Computed values

r²SCAN+rVV10 predicts that C$_{3}$H$_{6}$N$_{2}$O$_{4}$ in P2$_{1}$/c has an elastic modulus c$_{11}$ of 40.0 GPa, an elastic modulus c$_{12}$ of 7.0 GPa, an elastic modulus c$_{13}$ of 6.1 GPa, an elastic modulus c$_{22}$ of 21.2 GPa, an elastic modulus c$_{23}$ of 8.0 GPa and an elastic modulus c$_{33}$ of 35.1 GPa.